First-principles data

formula, symmetry, functional, result
monoclinic BiPtO4 (bismuth platinum oxide), C2/m, r2SCAN+rVV10, cell volume V 318.5 Å³; number of atoms in the cell 24
tetragonal YTcSi (yttrium technetium silicide), P4/nmm, r2SCAN, cell volume V 115.0 Å³; number of formula units Z 2
Zn4ScGaO7, P63/mmc, r2SCAN, cell volume V (Z = 2) 302.2 Å³
MgBe2Se3, Cc, r2SCAN, cell volume V (24 atoms) 478.1 Å³
monoclinic Cs2Cu3O4 (cesium copper oxide), C2/m, r2SCAN+U+rVV10, cell volume V 328.0 Å³; number of formula units Z 2
monoclinic Pd2GeSi, Cm, MACE-MPA-0 (machine-learned potential), cell volume V 497.5 Å³; number of formula units Z 8
zeta-V2O5, C2/m, r2SCANh, cell volume V 519.5 Å³; number of formula units Z 6
cubic SnS2 (tin sulfide), Fd-3m, PET-OMat-S (machine-learned potential), cell volume V (Z = 16) 1163 Å³
cubic V-Fe-Al compound VFe14Al, Pm-3m, r2SCAN, cell volume V 189.4 Å³; number of formula units Z 1; volume per atom 11.84 Å³
monoclinic Hf2PtSi2 (hafnium platinum silicide), C2/m, PET-OMat-S (machine-learned potential), cell volume V 336.8 Å³; number of atoms in the cell 20
Ti4Fe, I4/m, EAM (force field), cell volume V (10 atoms) 161.6 Å³
orthorhombic SrY4Te6 (strontium yttrium telluride), Cmcm, r2SCAN+rVV10, cell volume V 1405 Å³; number of formula units Z 4; volume per atom 31.93 Å³
TiVPd2Si4, P4/mmm, r2SCAN, cell volume V (Z = 1) 108.9 Å³
Cd2Mg2STe3, Amm2, r2SCAN, cell volume V (16 atoms) 505.7 Å³
trigonal FeBr2 (iron bromide), P-3m1, LDA, cell volume V (Z = 1) 66.09 Å³
triclinic TiGeSiO6, P1, HSE06, cell volume V 137.6 Å³; number of formula units Z 1; volume per atom 15.29 Å³
rhombohedral Mo6TiSe6S2, R-3, r2SCAN, "cell volume V (hexagonal axes, Z = 3) 869.4 Å³"
Li3Al2Bi2, C2/m, PBE, cell volume V (14 atoms) 333.7 Å³; volume per atom 23.84 Å³
CaSc2Te2Br4, C2/m, r2SCAN, cell volume V 592.7 Å³; number of formula units Z 2
cubic LaB6 (lanthanum boride), Pm-3m, r2SCAN, cell volume V (7 atoms) 71.60 Å³
trigonal HgNbO3 (mercury niobium oxide), P-31m, r2SCAN+D4, cell volume V 181.2 Å³; number of atoms in the cell 10
monoclinic Zr4CB3, P2/m, r2SCAN+SOC, cell volume V (Z = 1) 114.4 Å³; volume per atom 14.30 Å³
hexagonal La2PdAgGe2 (lanthanum palladium silver germanide), P-6m2, r2SCAN, cell volume V (6 atoms) 142.7 Å³
rhombohedral Ge6SnSe8, R-3, rVV10, "cell volume V (hexagonal axes, Z = 3) 1207 Å³"
rhombohedral Rh3InSrBaO8, R3m, SevenNet-l3i5 (machine-learned potential), "cell volume V (hexagonal axes, Z = 3) 641.1 Å³; volume per atom 15.26 Å³"
cubic BeZn3Te4 (beryllium zinc telluride), P-43m, SevenNet-l3i5 (machine-learned potential), cell volume V 223.9 Å³; number of formula units Z 1; volume per atom 27.99 Å³
tetragonal GaCuSr2O3S, P4/nmm, r2SCAN, cell volume V (16 atoms) 234.4 Å³
L12 AuFe3, -, EAM (force field), cell volume V (Z = 1) 51.74 Å³
monoclinic Ba2GeSe4, P21/m, HSE06, cell volume V 443.6 Å³; number of formula units Z 2
C11b Ni2Ta, -, PBEsol, cell volume V 76.62 Å³; number of formula units Z 2
tetragonal Cu2MgSnSe4 (copper magnesium tin selenide), I-42m, r2SCAN, cell volume V 384.2 Å³; number of formula units Z 2
orthorhombic IrTeCl, Pmmn, r2SCAN+rVV10, cell volume V (Z = 2) 140.8 Å³